{"formula": "Cs2CdTe2", "sg": "Ibam", "xc": "HSE", "unit cell volume [Å³]": 932.6, "number of atoms in the cell": 20}
{"formula": "Ti4Au4Al3Tl", "sg": "P-43m", "xc": "HSE", "unit cell volume (12 atoms) [Å³]": 229.5}
{"formula": "CaMg2AsN", "sg": "P4/mmm", "xc": "r²SCAN", "unit cell volume (5 atoms) [Å³]": 85.30}
{"formula": "ordered InP0.75As0.25", "sg": "P-43m", "xc": "LDA", "unit cell volume (8 atoms) [Å³]": 202.4}
{"formula": "rutile TiO2", "xc": "rigid-ion Morse (force field)", "unit cell volume (Z = 2) [Å³]": 62.80, "volume per atom [Å³]": 10.47}
{"formula": "Bi4Sb2Se4Te5", "sg": "Cm", "xc": "HSE06+D3", "unit cell volume (Z = 2) [Å³]": 949.6, "volume per atom [Å³]": 31.65}
{"formula": "Ni2AgPt4", "sg": "Imm2", "xc": "EAM (force field)", "unit cell volume [Å³]": 194.5, "number of formula units Z": 2}
{"formula": "Cr2GaC", "sg": "P63/mmc", "xc": "r²SCAN", "unit cell volume [Å³]": 94.88, "number of atoms in the cell": 8}
{"formula": "NbTaCN", "sg": "P31m", "xc": "r²SCAN", "unit cell volume [Å³]": 141.8, "number of atoms in the cell": 12, "volume per atom [Å³]": 11.81}
{"formula": "CsBrCl2", "sg": "R-3m", "xc": "r²SCAN", "unit cell volume (hexagonal axes) [Å³]": 403.3, "number of formula units Z": 3}
{"formula": "NiSi", "sg": "P63/mmc", "xc": "GFN1-xTB (tight binding)", "unit cell volume [Å³]": 65.98, "number of atoms in the cell": 4}
{"formula": "InGaSbBi", "sg": "R3m", "xc": "r²SCAN", "unit cell volume (hexagonal axes, Z = 12) [Å³]": 1623}
{"formula": "CoNi3", "sg": "I4/mmm", "xc": "r²SCAN", "unit cell volume [Å³]": 84.40, "number of formula units Z": 2}
{"formula": "Nb2W3TiC6", "sg": "P4mm", "xc": "r²SCAN", "unit cell volume (Z = 1) [Å³]": 127.6, "volume per atom [Å³]": 10.63}
{"formula": "NiAu7", "sg": "I4/mmm", "xc": "EAM (force field)", "remark": "doubtful", "unit cell volume (16 atoms) [Å³]": 261.1, "volume per atom [Å³]": 16.32}
{"formula": "WRe2", "sg": "P-3m1", "xc": "GGA-PBEsol", "unit cell volume (6 atoms) [Å³]": 90.26, "volume per atom [Å³]": 15.04}
{"formula": "LiInSeTe", "sg": "R3m", "xc": "r²SCAN", "unit cell volume (hexagonal axes, Z = 3) [Å³]": 358.6}
{"formula": "Cs3NaMgSe2I2", "sg": "I-4m2", "xc": "r2SCAN+rVV10", "unit cell volume [Å³]": 671.9, "number of formula units Z": 2}
{"formula": "Zr4C3N", "sg": "R-3m", "xc": "r²SCAN", "unit cell volume (hexagonal axes) [Å³]": 308.4, "number of formula units Z": 3}
{"formula": "ordered Al0.5Ga0.5P0.5As0.5", "sg": "Cm", "xc": "GGA-PBEsol", "unit cell volume [Å³]": 171.8, "number of atoms in the cell": 8}
{"formula": "alpha-WSi2", "xc": "PBE+D3", "unit cell volume (Z = 2) [Å³]": 79.50}
{"formula": "YMgLa2", "sg": "Fm-3m", "xc": "BLYP", "unit cell volume [Å³]": 551.3, "number of formula units Z": 4}
{"formula": "RePoS", "sg": "F-43m", "xc": "r²SCAN", "unit cell volume [Å³]": 1107, "number of formula units Z": 16}
{"formula": "YFeSiO5", "sg": "C2/c", "xc": "r²SCAN", "unit cell volume [Å³]": 360.6, "number of formula units Z": 4}
{"formula": "Sn3TeO4Br2", "sg": "Amm2", "xc": "GGA-PBEsol", "unit cell volume (20 atoms) [Å³]": 376.5, "volume per atom [Å³]": 18.83}
{"formula": "Ta2Re7", "sg": "P-3m1", "xc": "GGA-PBEsol", "unit cell volume [Å³]": 137.1, "number of formula units Z": 1}
{"formula": "HfTi4S3Se7", "sg": "P3m1", "xc": "rVV10", "unit cell volume [Å³]": 333.6, "number of formula units Z": 1, "volume per atom [Å³]": 22.24}
{"formula": "Pt2NiCu3", "sg": "C2/m", "xc": "SevenNet-l3i5 (machine-learned potential)", "unit cell volume [Å³]": 156.4, "number of atoms in the cell": 12}
{"formula": "In5Cr3O12", "sg": "I213", "xc": "HSE", "unit cell volume (80 atoms) [Å³]": 940.8}
{"formula": "La2PtCuAl4", "sg": "Amm2", "xc": "LDA", "unit cell volume (16 atoms) [Å³]": 318.4, "volume per atom [Å³]": 19.90}
{"formula": "ilmenite AgBiO3", "xc": "r²SCAN", "unit cell volume (hexagonal axes, Z = 6) [Å³]": 441.5}
{"formula": "CeZrSb", "sg": "I4/mmm", "xc": "r²SCAN", "unit cell volume [Å³]": 331.0, "number of atoms in the cell": 12, "volume per atom [Å³]": 27.58}